DFT results

CuP4Se4I [Cmce, no. 64] by r2SCAN+rVV10 -> isochoric heat capacity (50 K) 85 J/(mol K), isochoric heat capacity (100 K) 142 J/(mol K), isochoric heat capacity (200 K) 202 J/(mol K), isochoric heat capacity (298 K) 224 J/(mol K), isochoric heat capacity (600 K) 243 J/(mol K), isochoric heat capacity (1000 K) 247 J/(mol K)